DFT results

HSE06+SOC predicts that conduction electrons in β-NaFeO2-type CdGeN2 has a Seebeck coefficient α for a doping density of 1e+18/cm³ at 900 K of -423 uV/K, a Seebeck coefficient α for a doping density of 1e+19/cm³ at 900 K of -232 uV/K and a Seebeck coefficient α for a doping density of 1e+20/cm³ at 900 K of -83 uV/K.

HSE06+SOC gives conduction electrons in C10H6CaN4O4 in I41/amd a Seebeck coefficient α for a doping density of 1e+18/cm³ at 900 K of -781 uV/K, a Seebeck coefficient α for a doping density of 1e+19/cm³ at 900 K of -582 uV/K, a Seebeck coefficient α for a doping density of 1e+20/cm³ at 900 K of -384 uV/K and a Seebeck coefficient α for a doping density of 1e+21/cm³ at 900 K of -185 uV/K.

HSE06+SOC gives valence-band holes in half-Heusler MgCuSb a Seebeck coefficient α for a doping density of 1e+18/cm³ at 900 K of -1 uV/K, a Seebeck coefficient α for a doping density of 1e+19/cm³ at 900 K of -1 uV/K, a Seebeck coefficient α for a doping density of 1e+20/cm³ at 900 K of 2 uV/K and a Seebeck coefficient α for a doping density of 1e+21/cm³ at 900 K of 31 uV/K.

r2SCAN+SOC gives conduction electrons in AgAsSeO6 in P312 (remark: The undoped crystal's own electrons and holes change the coefficient by 10 μV/K or more up to 10¹⁹ per cm³ at 900 K, and the second set's often at heavier doping and lower temperature too. Those values hang on the gap, and on giving electrons and holes the same relaxation time. r2SCAN usually makes a gap too narrow. HSE06 gives these bands a gap of 1.97 eV) a Seebeck coefficient α for a doping density of 1e+18/cm³ at 900 K of -268 uV/K, a Seebeck coefficient α for a doping density of 1e+19/cm³ at 900 K of -300 uV/K and a Seebeck coefficient α for a doping density of 1e+20/cm³ at 900 K of -144 uV/K.